Computed values

Cd3HgSe8Zn4 (space group R3m) / Stillinger-Weber (force field) / unit cell volume (hexagonal axes): 1206 Å³ / number of formula units Z: 3
CaV2O6 (space group C2/m) / PBE (remark: it relaxed far from the starting structure) / unit cell volume (18 atoms): 281.0 Å³
SiB2O5 (space group P212121) / r²SCAN / unit cell volume: 310.1 Å³ / number of formula units Z: 4 / volume per atom: 9.690 Å³
Hf2Nb2CN3 (space group Pmm2) / PBEsol / unit cell volume (Z = 1): 89.04 Å³ / volume per atom: 11.13 Å³
BaCaPd (space group P21/m) / LDA / unit cell volume: 202.1 Å³ / number of atoms in the cell: 6
C2In (space group P-3m1) / r²SCAN+rVV10 / unit cell volume: 1089 Å³ / number of formula units Z: 24
NbCu5 (space group Cmmm) / HSE06 / unit cell volume: 156.1 Å³ / number of atoms in the cell: 12
BaCe2Se3 (space group P-3m1) / HSE06 (remark: doubtful) / unit cell volume: 179.8 Å³ / number of formula units Z: 1 / volume per atom: 29.97 Å³
HgSe3Te2Zn4 (space group Imm2) / r²SCAN / unit cell volume: 524.9 Å³ / number of formula units Z: 2
CoNiSiSn (space group P4mm) / PET-OMat-S (machine-learned potential) / unit cell volume (4 atoms): 56.30 Å³ / volume per atom: 14.08 Å³
O6Pb2SnTi (space group Amm2) / PBEsol / unit cell volume: 262.1 Å³ / number of atoms in the cell: 20
CuKMn3S4 (space group Ima2) / PBE / unit cell volume: 844.9 Å³ / number of formula units Z: 4
AsLuTeY (space group R3m) / r²SCAN+rVV10 / unit cell volume (hexagonal axes, 12 atoms): 308.2 Å³
Cs2Pd3S4 (space group Fmmm) / PBEsol / unit cell volume: 933.9 Å³ / number of formula units Z: 4
diindium pentatelluride (space group C2/m) / r²SCAN+rVV10 / unit cell volume: 485.4 Å³ / number of formula units Z: 2
Ag4Ge3Sr2Zn (space group P-4m2) / r²SCAN / unit cell volume: 215.9 Å³ / number of formula units Z: 1
CoPdAuAgSn4 (space group Cm) / r²SCAN / unit cell volume: 326.4 Å³ / number of formula units Z: 2 / volume per atom: 20.40 Å³
LiCAF (space group P-31c) / vdW-DF-cx / unit cell volume: 212.2 Å³ / number of formula units Z: 2
Y3Zn2 (space group Cmmm) / PET-OMAD-S (machine-learned potential) / unit cell volume (10 atoms): 243.9 Å³
Rh4SnZn3 (space group I4/mmm) / LDA / unit cell volume (Z = 2): 216.7 Å³ / volume per atom: 13.54 Å³
NiSSe (space group Imma) / r²SCAN / unit cell volume: 446.6 Å³ / number of atoms in the cell: 24 / volume per atom: 18.61 Å³
cotunnite-type magnesium hydride / r²SCAN / unit cell volume: 96.88 Å³ / number of atoms in the cell: 12 / volume per atom: 8.074 Å³
ordered In0.25Al0.75Sb (space group Pmn21) / r²SCAN / unit cell volume (16 atoms): 491.8 Å³
In6P4SbAs (space group C222) / r²SCAN / unit cell volume (Z = 2): 663.2 Å³